Cs2Cu4TiMoTe4Se4 [C2] | HSE06 | calculated bandgap energy 1.10 eV
Mg3Fe4Mo6O24 [P-1] | r2SCAN+U | shortest Mo–O distance 1.73 Å | shortest Fe–O distance 1.97 Å | shortest Mg–O distance 2.00 Å